First-principles data

tetragonal Pt5SnSb (P4/mmm)
functional: r²SCAN
energy above the hull (EAH): 29 meV atom⁻¹
cohesive energy: 5.23 eV per atom
density of states at the Fermi energy: 0.42 per eV per atom
bare electronic specific heat coefficient γ: 6.86 mJ/(mol K²)
volumetric mass density: 16.4 g/cm3
formation energy with SOC: -0.288 eV per atom

Ti2Pd4Pt (C2/m)
functional: r²SCAN
energy above the hull (EAH): 54 meV atom⁻¹
cohesive energy: 5.18 eV per atom
density of states at the Fermi energy: 0.43 per eV per atom
bare electronic specific heat coefficient γ: 7.07 mJ/(mol K²)
volumetric mass density: 11.34 g/cm3
formation energy with SOC: -0.681 eV per atom

hexagonal YRu3B2 (P6/mmm)
functional: r2SCAN, quasi-harmonic to first order, at constant pressure, with the electrons' part, if any
constant-pressure heat capacity C_p at 300 K computed with the r2SCAN functional: 132.0 J/(mol K)

Nb2B3 (Cmcm)
functional: r²SCAN
entropy of lattice vibrations at 50 K: 1.5 J/(mol K)
entropy of lattice vibrations at 100 K: 11.0 J/(mol K)
entropy of lattice vibrations at 200 K: 40.0 J/(mol K)
entropy of lattice vibrations at 298 K: 69.0 J/(mol K)
entropy of lattice vibrations at 600 K: 139.0 J/(mol K)
entropy of lattice vibrations at 1000 K: 198.5 J/(mol K)

orthorhombic ordered Hg0.25Cd0.75O (Pmn2_1)
functional: r²SCAN
heat capacity at 50 K and constant volume: 15.6 J/(mol K)
heat capacity at 100 K and constant volume: 24.6 J/(mol K)
heat capacity at 200 K and constant volume: 37.2 J/(mol K)
heat capacity at 298 K and constant volume: 43.0 J/(mol K)
heat capacity at 600 K and constant volume: 48.0 J/(mol K)
heat capacity at 1000 K and constant volume: 49.2 J/(mol K)

Si–Ca–O–N glass (23 at.% Si, 18.1 at.% Ca, 48.3 at.% O and 10.6 at.% N)
functional: r2SCAN+rVV10
remark: a learned potential made the glass
vibrational contribution to the entropy at 300 K: 1.96 k_B per atom
vibrational zero-point energy: 88.3 meV atom⁻¹

monoclinic ordered Cd0.5Zn0.5Te (Cm)
functional: r2SCAN+rVV10
heat capacity at 50 K and constant volume: 23.8 J/(mol K)
heat capacity at 100 K and constant volume: 39.0 J/(mol K)
heat capacity at 200 K and constant volume: 46.6 J/(mol K)
heat capacity at 298 K and constant volume: 48.4 J/(mol K)
heat capacity at 600 K and constant volume: 49.6 J/(mol K)
heat capacity at 1000 K and constant volume: 49.8 J/(mol K)

tetragonal La3Nb2N6 (I4/mmm)
functional: r²SCAN
energy above the hull (EAH): 0.0 meV atom⁻¹
cohesive energy: 6.41 eV per atom
density of states at the Fermi energy: 0.17 per eV per atom
bare electronic specific heat coefficient γ: 4.5 mJ/(mol K²)
volumetric mass density: 6.81 g/cm3